Simulation summary

Ag2GaGeInO6 [C2] by r2SCAN → unit-cell volume 300.0 Å³, number of formula units Z 2
Ir2Si [Fm-3m] by AM05 → unit-cell volume (Z = 4) 174.7 Å³, volume per atom 14.56 Å³
BeHgS2 [Pna21] by MACE-MPA-0 (machine-learned potential) → unit-cell volume (Z = 4) 312.8 Å³, volume per atom 19.55 Å³
Ca3Cl3LiSi [Pm-3m] by r²SCAN+rVV10 → unit-cell volume 193.2 Å³, number of atoms in the cell 8, volume per atom 24.15 Å³
As2Pd8Sn [P-1] by r2SCAN → unit-cell volume (Z = 1) 174.3 Å³
Ag2SSiSrTe3 [Cm] by r2SCAN → unit-cell volume 472.2 Å³, number of atoms in the cell 16, volume per atom 29.51 Å³
O14Tl3V5 [P31m] by PBEsol → unit-cell volume 356.2 Å³, number of formula units Z 1, volume per atom 16.19 Å³
Ge2PdY [Cmcm] by r2SCAN → unit-cell volume 309.8 Å³, number of formula units Z 4, volume per atom 19.36 Å³
CsS6VW2 [P-62m] by r²SCAN+rVV10 → unit-cell volume (Z = 1) 235.7 Å³
LaAuSb2 [P4/nmm] by revPBE+D3 → unit-cell volume (8 atoms) 198.5 Å³
Pb2SbNbO6 [Pmm2] by r2SCAN → unit-cell volume (Z = 1) 162.4 Å³
Hf2Pt2GaBi [I-42d] by r2SCAN → unit-cell volume (Z = 4) 504.9 Å³